First-principles data

r2SCAN predicts that Ir3Mg2Zn6 in C2/m has a Fermi-level DOS including spin-orbit effects of 0.37 per eV per atom and an E_coh with spin-orbit coupling of 3.12 eV per atom. r2SCAN+rVV10 gives Tl3Pu3SnS8 in R-3m a Fermi-level DOS including spin-orbit effects of 0.54 per eV per atom. r2SCAN predicts that Fe3S8Ta2 in Pbam has a Fermi-level DOS including spin-orbit effects of 0.15 per eV per atom and an E_coh with spin-orbit coupling of 4.82 eV per atom. r2SCAN predicts that Ba2BiPd6 in C2/m has a Fermi-level DOS including spin-orbit effects of 0.53 per eV per atom. r2SCAN gives Al2CuW in Cmmm a Fermi-level DOS including spin-orbit effects of 0.36 per eV per atom and an E_coh with spin-orbit coupling of 4.74 eV per atom. r2SCAN gives Ba2LaIrO6 in R-3 a Fermi-level DOS including spin-orbit effects of 0.19 per eV per atom. r2SCAN gives TaMo2B4 in Immm a Fermi-level DOS including spin-orbit effects of 0.33 per eV per atom. r2SCAN+U predicts that FeO6OsSr in P312 has a Fermi-level DOS including spin-orbit effects of 0.22 per eV per atom. r2SCAN predicts that CuNiPt2 in I4/mmm has a Fermi-level DOS including spin-orbit effects of 0.63 per eV per atom and an E_coh with spin-orbit coupling of 4.83 eV per atom. r2SCAN+rVV10 gives FeV5Te12 in P21/m a Fermi-level DOS including spin-orbit effects of 0.39 per eV per atom. r2SCAN predicts that HfLa6O12 in R-3 has a Fermi-level DOS including spin-orbit effects of 0.48 per eV per atom and an E_coh with spin-orbit coupling of 6.79 eV per atom. r2SCAN+rVV10 gives AuMnTe4 in P2/m a Fermi-level DOS including spin-orbit effects of 0.33 per eV per atom.